Simulation summary

HgCaO2 [R-3m]; r2SCAN meta-GGA; volume 17.2 Å³/atom
Ba7Tl3F23 [P-3]; r2SCAN meta-GGA; volume 17.2 Å³/atom
BaV2P4O14 [P-1], at 300 K; r2SCAN+U; lattice thermal conductivity within one 100 nm grain (a) 2.7 W/(m K); lattice thermal conductivity within one 100 nm grain (b) 2.5 W/(m K); lattice thermal conductivity within one 100 nm grain (c) 2.4 W/(m K)
CoAsS4 [C2/m]; rVV10; shear modulus (Hill average) 29.83 GPa; Young's modulus (Hill average) 74.08 GPa; Poisson's ratio (Hill average) 0.242